r2SCAN+U gives orthorhombic CrNaF6 (space group Pnma) a mean electron effective mass of 9.80 m_e.
DFT-PBEsol gives rhombohedral TiHfSc2N4 (space group R-3m) a shear modulus of 185 GPa and a Young's modulus of 445 GPa.
DFT-r2SCAN gives tetragonal CoNiLaSrO6 (space group I-4) a density of 6.56 g/cm³, an energy above competing phases of 48 meV/atom and a cohesive energy of 5.43 eV/atom.
DFT-r2SCAN predicts that tetragonal ZnNb3Ti (space group P4mm) has a volume of 17.0 Å³/atom.
DFT-r2SCAN gives Gd3GaN (space group Pm-3m) a plasma frequency of 2.89 eV, a rms Fermi velocity of 4.75 ×10⁵ m/s, a resistivity times mean free path of 29.3 ×10⁻¹⁶ Ω m² and a spin polarisation of current of 79 %.
DFT-r2SCAN gives trigonal RhAuTeO6 (space group P-31c) a field gradient Vzz (Rh) of -7.19 ×10²¹ V/m², a field gradient's asymmetry (Rh) of 0.00, a field gradient Vzz (Te) of 6.56 ×10²¹ V/m², a field gradient's asymmetry (Te) of 0.00, a field gradient Vzz (O) of -13.7 ×10²¹ V/m² and a field gradient's asymmetry (O) of 0.34.
HSE06 + SOC predicts that p-type carriers in tetragonal AlGaCu2Te4 (space group I-4) has a highest power factor over relaxation time (with a coefficient of at least 100 microvolt per K, 600 K) of 17 ×10¹⁰ W/(m K² s).
DFT-r2SCAN gives tetragonal ZnMnY2C(1 1 0) surface (space group P4/mmm) (terminated by 2 Y, with MnZnC beneath) a work function of 3.02 eV.
r2SCAN+rVV10 gives monoclinic C4H4N8 (space group P2_1/c) a hole mass (at 8° from the normal to the bc plane) of 2.2 m_e, a hole mass (along b) of 5.9 m_e and a hole mass (at 8° from c) of 6.5 m_e.
r2SCAN+rVV10 gives trigonal Ga2CaH2(01-13) surface (space group P-3m1) a work function of 3.78 eV.
r2SCAN+rVV10 predicts that rhombohedral Pt2TeSe (space group R3m) has a mean Bader basin volume (Pt) of 18.9 Å³, a mean Bader basin volume (Te) of 25.5 Å³ and a mean Bader basin volume (Se) of 21.6 Å³.
DFT-r2SCAN predicts that rhombohedral ZnCd3STe3 (space group R3m) has a lattice constant a of 4.433 Å, a lattice constant c of 43.65 Å, a density of 5.483 g/cm³ and a mean distance to the nearest neighbour of 2.660 Å.
DFT-r2SCAN gives rhombohedral SnIn2Au4 (space group R-3m) a states at the Fermi level of 0.31 per eV per atom.
DFT-r2SCAN gives Fe2CoSn3 (space group Cmmm) a log moment slope with log volume of 0.79 and a hydrostatic bulk modulus of 95.8 GPa.
PBEsol+DMFT at 600 K predicts that cubic lithium manganese oxide (space group P4_332) (double counting: following, bands: pbesol, kelvin: 600) has a magnetic ions' share of the states at the poorer edge of the gap by DMFT, taken as 0 if there is no gap or a wide band sets it of 26 %.
DFT-r2SCAN gives tetragonal Ni2CoV3 (space group P4/mmm) a permittivity at 633 nm (ε1) of -0.58 and a permittivity at 633 nm (ε2) of 30.